DFT results

With r2SCAN with HSE06 band edges, we obtain for interstitial O in Ba3Ti2O7 [Fmm2] a zero phonon line (hole capture at charge -2) of 2.03 eV, a relaxation energy (hole capture at charge -2) of 0.81 eV, a mean phonon energy (hole capture at charge -2) of 42 meV, a lower bound on the Huang Rhys factor (hole capture at charge -2) of 19.2, a classical barrier to nonradiative capture (hole capture at charge -2) of 0.46 eV and an emission peak if radiative (hole capture at charge -2) of 1.22 eV.